Task: estimate the PW91 result for ScAlN2 [P-4m2].
Answer: cell volume 50.28 Å³ and number of formula units Z 1

Q: What does HSE give for Li4ZrS4 [I-42m]?
A: The cell volume is 396.4 Å³, the number of atoms in the cell is 18 and the volume per atom is 22.02 Å³.